Computed values

- Co3Ir5 (Cmmm): r2SCAN meta-GGA distance to the convex hull 61 meV/atom, crystal binding energy relative to isolated atoms 6.16 eV/atom, Fermi-level density of states 0.89 per eV per atom, bare linear specific-heat coefficient γb 16.72 mJ/(mol K²), crystal density 17.94 g/cm^3, ΔEf with SOC 0.052 eV/atom
- Y2ScSe4 (Imma): r²SCAN+rVV10 distance to the convex hull 21 meV/atom, crystal binding energy relative to isolated atoms 5.48 eV/atom, Fermi-level density of states 0.28 per eV per atom, bare linear specific-heat coefficient γb 4.69 mJ/(mol K²), crystal density 5.12 g/cm^3
- Ti4CBi2 (Pbam): r2SCAN meta-GGA distance to the convex hull 69 meV/atom, crystal binding energy relative to isolated atoms 4.84 eV/atom, Fermi-level density of states 0.70 per eV per atom, bare linear specific-heat coefficient γb 11.55 mJ/(mol K²), crystal density 7.96 g/cm^3, ΔEf with SOC -0.402 eV/atom
- Li2Mg3Ir2Al (P-4m2): r2SCAN meta-GGA distance to the convex hull 2 meV/atom, crystal binding energy relative to isolated atoms 3.74 eV/atom, Fermi-level density of states 0.29 per eV per atom, bare linear specific-heat coefficient γb 5.36 mJ/(mol K²), crystal density 6.86 g/cm^3, ΔEf with SOC -0.462 eV/atom
- TlHg3Se2 (C2/m): r²SCAN+rVV10 distance to the convex hull 46 meV/atom, crystal binding energy relative to isolated atoms 1.87 eV/atom, Fermi-level density of states 0.003 per eV per atom, bare linear specific-heat coefficient γb 0.048 mJ/(mol K²), crystal density 9.70 g/cm^3, ΔEf with SOC -0.187 eV/atom
- BaSrIn2Ge2 (P-3m1): r2SCAN meta-GGA distance to the convex hull 41 meV/atom, crystal binding energy relative to isolated atoms 3.32 eV/atom, Fermi-level density of states 0.39 per eV per atom, bare linear specific-heat coefficient γb 5.46 mJ/(mol K²), crystal density 5.50 g/cm^3
- Y3Ni2Ir7 (R-3m): r2SCAN meta-GGA distance to the convex hull 0.0 meV/atom, crystal binding energy relative to isolated atoms 6.64 eV/atom, Fermi-level density of states 0.84 per eV per atom, bare linear specific-heat coefficient γb 23.9 mJ/(mol K²), crystal density 14.3 g/cm^3, ΔEf with SOC -0.685 eV/atom
- Er2FeSi2 (C2/m): r2SCAN meta-GGA distance to the convex hull 2 meV/atom, Fermi-level density of states 0.36 per eV per atom, bare linear specific-heat coefficient γb 4.25 mJ/(mol K²), crystal density 7.93 g/cm^3, net magnetisation without the 4f contribution 0.00 μB per formula unit